DFT results

With r²SCAN+rVV10, we obtain for LaNbF₇ (space group P-1) a unit-cell volume (Z = 2) of 234.2 Å³.